Simulation summary

According to TASK, rhombohedral Rb3Au3P2 (rubidium gold phosphide) (R-3m, no. 166) has a calculated energy difference ΔEg between the smallest direct and fundamental band gaps in TASK of 0.19 eV.